Computed values

Formula	Symmetry	Case	Theory	Density of states N(E) averaged over approximately E$_{F}$ ± 0.4 eV [states/eV per atom]
TaMoN$_{2}$	P3m1, trigonal	neutral molybdenum vacancy (V$_{\mathrm{Mo}}$) (site 1 of 2), periodic cell with 32 atoms	DFT (PBE)	0.346